YCuO2 in C2/m by SevenNet-0+D3(BJ) (machine-learned potential) => cell volume V 123.2 Å³, number of formula units Z 2
CaPd2Si2 in I4/mmm by DFT (PBEsol) => cell volume V 170.5 Å³, number of atoms in the cell 10
NaNdO2 in R-3m by DFT (PBEsol) => cell volume V (hexagonal axes) 176.2 Å³, number of atoms in the cell 12, volume per atom 14.68 Å³
Y2ZrSb3 in I4/mmm by r2SCAN meta-GGA => cell volume V (12 atoms) 336.0 Å³
La3YS4 in Pm-3m by DFT (PBEsol) => cell volume V (8 atoms) 188.0 Å³, volume per atom 23.50 Å³
CuTlSe2 in I-42d by r2SCAN meta-GGA => cell volume V 411.3 Å³, number of formula units Z 4, volume per atom 25.70 Å³
Mo3CrC3 in Pmm2 by r2SCAN meta-GGA => cell volume V 299.3 Å³, number of atoms in the cell 28, volume per atom 10.69 Å³
Mg3ZnV2O8 in R-3m by MACE-MPA-0 (machine-learned potential) => cell volume V (hexagonal axes, 42 atoms) 457.9 Å³, volume per atom 10.90 Å³
La3In2Si in P-3m1 by HSE06 hybrid DFT => cell volume V 172.5 Å³, number of atoms in the cell 6, volume per atom 28.76 Å³
zinc-blende HgTe by r2SCAN+D3(BJ) => cell volume V (Z = 4) 279.3 Å³
Ir2Cu2Pt in C2/m by PET-OMat-S (machine-learned potential) => cell volume V 138.7 Å³, number of formula units Z 2, volume per atom 13.87 Å³
MnFe4N5 in I4/m by r2SCAN meta-GGA => cell volume V (20 atoms) 182.4 Å³
2H-MoSSe by r2SCAN+D3(BJ) => cell volume V (6 atoms) 114.5 Å³
BiNbO4 in C2/c by r2SCAN meta-GGA => cell volume V (24 atoms) 316.1 Å³
Al2NP in P-6m2 by DFT-LDA => cell volume V (Z = 1) 76.23 Å³
MnRhAs in P-62m by DFT (PBE) => cell volume V (9 atoms) 132.9 Å³
BaAl2B2O7 in R32 by SevenNet-l3i5 (machine-learned potential) => cell volume V (hexagonal axes) 551.4 Å³, number of atoms in the cell 36, volume per atom 15.32 Å³
CaAlO(AsO4) in C2/c by r2SCAN+rVV10 => cell volume V 358.1 Å³, number of formula units Z 4
Na7Fe2S6 in C2/m by r2SCAN meta-GGA => cell volume V 650.4 Å³, number of formula units Z 2
RbSnInBr6 in P312 by PET-MAD-S 1.6 (machine-learned potential) => cell volume V 352.6 Å³, number of atoms in the cell 9
Fe2Ir in Cmcm by PET-OMat-S (machine-learned potential) (remark: not the ground state) => cell volume V 140.7 Å³, number of formula units Z 4, volume per atom 11.72 Å³
Sr2Pt5O12 in P-1 by r2SCAN+rVV10 => cell volume V (19 atoms) 272.1 Å³, volume per atom 14.32 Å³
Li2InGaTe4 in I-4 by DFT-LDA => cell volume V 477.9 Å³, number of formula units Z 2, volume per atom 29.87 Å³
Ba2SeTe in P4/mmm by HSE06 hybrid DFT => cell volume V 161.1 Å³, number of atoms in the cell 4
Sn3PbSe4 in Pm-3m by AM05 => cell volume V (8 atoms) 216.1 Å³
SrTa4O11 in P6_322 by r2SCAN+rVV10 => cell volume V 416.6 Å³, number of formula units Z 2
K10Co4O9 in P1 by r2SCAN meta-GGA => cell volume V (23 atoms) 434.9 Å³, volume per atom 18.91 Å³
Cs3Au2N3 in P-3m1 by r2SCAN+rVV10 => cell volume V (Z = 1) 242.1 Å³, volume per atom 30.26 Å³
zinc-blende AlN by DFT (PBE) => cell volume V 85.37 Å³, number of formula units Z 4
BaAg2HfSe3S in P1 by rev-vdW-DF2 => cell volume V (Z = 1) 219.2 Å³
InGa3Te3S in P3m1 by HSE06+D3 => cell volume V 239.6 Å³, number of formula units Z 1
Y2RuMg in P4/mmm by DFT (PBEsol) => cell volume V (4 atoms) 93.79 Å³